First-principles data

Crystal  Symmetry  Functional  Result
Au$_{3}$Zn  I4$_{1}$/acd, #142  DFT-r2SCAN  elastic constant (C11) 170 GPa; elastic constant (C12) 122 GPa; elastic constant (C13) 133 GPa; elastic constant (C33) 187 GPa; elastic constant (C44) 45.0 GPa; elastic constant (C66) 28.2 GPa
NbTi$_{3}$Zn$_{2}$  P4/mmm, #123  DFT-r2SCAN  elastic constant (C11) 136 GPa; elastic constant (C12) 107 GPa; elastic constant (C13) 88.4 GPa; elastic constant (C33) 162 GPa; elastic constant (C44) 61.0 GPa; elastic constant (C66) 86.9 GPa
BFe$_{3}$O$_{6}$  Pnma, #62  r²SCAN+U  elastic constant (C44) 107 GPa; elastic constant (C55) 85.5 GPa; elastic constant (C66) 86.5 GPa
NiSb2F8  C2/c  r²SCAN+U  elastic constant (C46) -0.6 GPa
F$_{3}$Fe$_{2}$O  Amm2, #38  r²SCAN+U and HSE06  elastic constant (C44) 22.2 GPa; elastic constant (C55) 32.4 GPa; elastic constant (C66) 59.7 GPa
Cu$_{2}$Ir  C2/m, #12  DFT-r2SCAN  elastic constant (C44) 114 GPa; elastic constant (C55) 59.6 GPa; elastic constant (C66) 87.7 GPa; elastic constant (C15) -26.8 GPa; elastic constant (C25) -11.6 GPa; elastic constant (C35) 54.3 GPa
La2MgAlN  P4/mmm  DFT-r2SCAN  elastic constant (C11) 146 GPa; elastic constant (C12) 27.4 GPa; elastic constant (C13) 49.9 GPa; elastic constant (C33) 96.4 GPa; elastic constant (C44) 61.1 GPa; elastic constant (C66) 35.2 GPa
C10H18N2NiO8  P21/c  r²SCAN+rVV10  elastic constant (C46) 0.6 GPa